Computed values

| Crystal | Space group | System | Method | Remark | Result |
|---|---|---|---|---|---|
| orthorhombic LaNiAu₂ | Cmcm | - | DFT (r2SCAN) | - | elastic stiffness C44 33.4 GPa; elastic stiffness C55 54.3 GPa; elastic stiffness C66 32.2 GPa |
| tetragonal LaBiO₂Te | I4mm | - | DFT (r2SCAN) | - | compression modulus 71 GPa |
| defect chalcopyrite CdGa₂Se₄(112) surface | - | terminated by Se over 0.5 Se (out of 2 Se) and Se, from the bulk band edges | hybrid DFT (HSE06) | - | surface ionization potential (IP) 7.02 eV |
| trigonal Ti₂Nb₃Mo₄(101̄3) surface | P3̄m1 | - | r2SCAN+rVV10 | - | work function 4.66 eV |
| Sr3SbI3 | Pm-3m | - | r2SCAN+rVV10 | - | calculated bandgap 1.56 eV |
| trigonal Mg₂ZnAs₂(101̄1) surface | P3m1 | - | r2SCAN+rVV10 | - | surface energy σ 0.65 J/m2 |
| monoclinic Pd₃InSn₂ | P2₁/m | - | DFT (r2SCAN) | - | mean atomic volume 19.6 Å3/atom |
| tetragonal NdScSb | I4/mmm | - | DFT (r2SCAN) | - | compression modulus 70 GPa |
| P63/mmc Li3As(0001) on P-4m2 Ga2AsP(100) [zincblende (110)] | - | - | r2SCAN+rVV10 | - | work of interfacial separation 0.888 J/m2; minimum atom–atom distance between film and substrate 2.39 angstrom; interface dipole potential -1.94 eV |
| rhombohedral Ba₂CdB₆O₁₂(011̄5) surface | R3̄ | terminated by O over O and O, from the bulk band edges | hybrid DFT (HSE06) | - | conduction band minimum below the vacuum level 1.19 eV |
| orthorhombic TiRuRhIr | Pmmm | - | DFT (r2SCAN) | - | enthalpy of formation -0.56 eV per atom |
| PdInIrO6 | P-31c | - | DFT (r2SCAN) | - | modulus of the oxygen nuclear quadrupole coupling e²Qq/h 6.82 MHz; highest ν_NQR(O) 2.01 MHz |
| orthorhombic Sr₃In₂SnGe | Imm2 | - | DFT-PBEsol | without LO-TO splitting | highest-frequency Γ mode without LO–TO splitting 194 cm⁻¹ |
| tetragonal Fe₂IrAl₃ | P4/mmm | - | PBEsol+DMFT | - | maximum dynamically screened moment of a d shell in the paramagnetic state 0.534 Bohr magnetons; largest instantaneous d-electron local moment 1.704 Bohr magnetons; quasiparticle mass renormalization 1.654 |
| I41/amd Mo2N(001) on R-3m AgScO2(01-12) | - | - | r2SCAN+rVV10 | this method failed a lab check: work of separation | work of interfacial separation 1.60 J/m2 |
| double perovskite Cs₂BiCuCl₆ | Fm3̄m | - | r2SCAN+rVV10 shifted to the HSE06 gap | - | optical absorption coefficient for vertical transitions at a wavelength of 589 nm 0.00 per μm; ideal solar conversion efficiency of a 0.5 micron thick PV cell without phonon-assisted absorption 1.7 % |